With r2SCAN, we obtain for La2RuC4 (Ibam) a mean atoms-in-molecules (AIM) basin volume for La of 20.7 Å^3, a mean atoms-in-molecules (AIM) basin volume for Ru of 18.6 Å^3 and a mean atoms-in-molecules (AIM) basin volume for C of 12.7 Å^3. Calculations on tetragonal AgBiMo2O8 (I-4m2) with r2SCAN yield a mean atoms-in-molecules (AIM) basin volume for Ag of 17.4 Å^3, a mean atoms-in-molecules (AIM) basin volume for Bi of 16.7 Å^3, a mean atoms-in-molecules (AIM) basin volume for Mo of 11.0 Å^3 and a mean atoms-in-molecules (AIM) basin volume for O of 16.0 Å^3. Calculations on orthorhombic CaPdPtIn5 (Imm2) with r2SCAN yield a mean atoms-in-molecules (AIM) basin volume for Ca of 16.4 Å^3, a mean atoms-in-molecules (AIM) basin volume for Pd of 24.8 Å^3, a mean atoms-in-molecules (AIM) basin volume for Pt of 27.6 Å^3 and a mean atoms-in-molecules (AIM) basin volume for In of 23.0 Å^3. Calculations on trigonal Rb3ZnMn2F9 (P-3m1) with r2SCAN+U yield a mean atoms-in-molecules (AIM) basin volume for Rb of 22.6 Å^3, a mean atoms-in-molecules (AIM) basin volume for Zn of 8.6 Å^3, a mean atoms-in-molecules (AIM) basin volume for Mn of 9.7 Å^3 and a mean atoms-in-molecules (AIM) basin volume for F of 14.0 Å^3. With r2SCAN, we obtain for tetragonal YSc2Mg3 (P4/mmm) a mean atoms-in-molecules (AIM) basin volume for Y of 23.3 Å^3, a mean atoms-in-molecules (AIM) basin volume for Sc of 18.9 Å^3 and a mean atoms-in-molecules (AIM) basin volume for Mg of 29.2 Å^3. Calculations on LaNiPdSn2 (P4/nmm) with r2SCAN yield a mean atoms-in-molecules (AIM) basin volume for La of 23.1 Å^3, a mean atoms-in-molecules (AIM) basin volume for Ni of 16.6 Å^3, a mean atoms-in-molecules (AIM) basin volume for Pd of 23.0 Å^3 and a mean atoms-in-molecules (AIM) basin volume for Sn of 22.7 Å^3. Calculations on cubic Ce3IrI3 (I4_132) with r2SCAN+rVV10 yield a mean atoms-in-molecules (AIM) basin volume for Ce of 23.1 Å^3, a mean atoms-in-molecules (AIM) basin volume for Ir of 35.3 Å^3 and a mean atoms-in-molecules (AIM) basin volume for I of 44.8 Å^3. With r2SCAN, we obtain for orthorhombic Sr3MgIn2 (Cmmm) a mean atoms-in-molecules (AIM) basin volume for Sr of 23.0 Å^3, a mean atoms-in-molecules (AIM) basin volume for Mg of 39.1 Å^3 and a mean atoms-in-molecules (AIM) basin volume for In of 49.0 Å^3. With r2SCAN, we obtain for L21 Fe2TaGa a mean atoms-in-molecules (AIM) basin volume for Fe of 12.8 Å^3, a mean atoms-in-molecules (AIM) basin volume for Ta of 14.3 Å^3 and a mean atoms-in-molecules (AIM) basin volume for Ga of 13.3 Å^3. With r2SCAN, we obtain for hexagonal W4Fe3 (P6/mmm) a mean atoms-in-molecules (AIM) basin volume for W of 15.7 Å^3 and a mean atoms-in-molecules (AIM) basin volume for Fe of 11.2 Å^3. With r2SCAN, we obtain for trigonal HfTa3C2 (P-3m1) a mean atoms-in-molecules (AIM) basin volume for Hf of 13.3 Å^3, a mean atoms-in-molecules (AIM) basin volume for Ta of 16.5 Å^3 and a mean atoms-in-molecules (AIM) basin volume for C of 11.7 Å^3. With r2SCAN, we obtain for tetragonal Hf5MoRu4 (P4/mmm) a mean atoms-in-molecules (AIM) basin volume for Hf of 13.2 Å^3, a mean atoms-in-molecules (AIM) basin volume for Mo of 20.9 Å^3 and a mean atoms-in-molecules (AIM) basin volume for Ru of 21.1 Å^3.